Simulation summary

Within HISS, cubic BaSnO3 in Pm-3m is found to have a unit cell volume of 68.78 Å³ and a number of formula units Z of 1.

trigonal C2 Ge2 Mo3 Ti1 in P3m1 was studied in HSE03, where its cell volume V equals 104.5 Å³, its number of formula units Z equals 1 and its volume per atom equals 13.06 Å³.

Within DFT (r2SCAN), CaMgCd in Amm2 is found to have a volume of the conventional unit cell of 625.4 Å³ and a number of formula units Z of 8.

tetragonal Mg3 Sc1 Y2 in P4/mmm was studied in WC, where its unit cell volume (6 atoms) equals 151.6 Å³.

Within r2SCAN+U, La2MoO6 in C2/c is found to have a unit cell volume of 1062 Å³, a number of atoms in the cell of 72 and a volume per atom of 14.75 Å³.

triclinic Mn1 Nb1 O6 V1 in P1 was studied in hybrid DFT (HSE06), where its cell volume (Z = 1) equals 130.9 Å³.

Within rigid-ion Morse (force field), Ba3SnTi2O9 in P-3m1 is found to have a conventional cell volume (Z = 1) of 198.1 Å³ and a volume per atom of 13.21 Å³.

diamond cubic Si in Fd-3m was studied in DFT (r2SCAN), where its unit cell volume equals 161.0 Å³ and its number of atoms in the cell equals 8.

orthorhombic In1 Pd4 Sb1 in Pnma was studied in DFT (r2SCAN), where its volume of the unit cell (24 atoms) equals 412.8 Å³.

Within DFT (r2SCAN), cubic Al7 Sr8 in P213 is found to have a cell volume (60 atoms) of 2077 Å³.

Within BLYP, orthorhombic Cl1 H1 O1 Zr1 in Pmm2 is found to have a unit cell volume (4 atoms) of 60.68 Å³.

orthorhombic B4 Hg1 O7 in Pmn21 was studied in DFT (r2SCAN), where its unit-cell volume equals 196.6 Å³ and its number of atoms in the cell equals 24.

Within MS-B86bl, LuScSe2 in R-3m is found to have a unit cell volume (hexagonal axes) of 257.4 Å³ and a number of atoms in the cell of 12.

hexagonal As3 C1 La5 in P63/mcm was studied in DFT (r2SCAN), where its unit cell volume (Z = 2) equals 473.4 Å³ and its volume per atom equals 26.30 Å³.

Within PET-OMAD-S (machine-learned potential), rhombohedral Al5 Ti1 in R-3c is found to have a volume of the conventional unit cell (hexagonal axes) of 568.8 Å³ and a number of formula units Z of 6.

Within DFT (r2SCAN), monoclinic Al1 Hg1 In1 Se2 Te2 in C2 is found to have a cell volume V of 436.0 Å³, a number of formula units Z of 2 and a volume per atom of 31.14 Å³.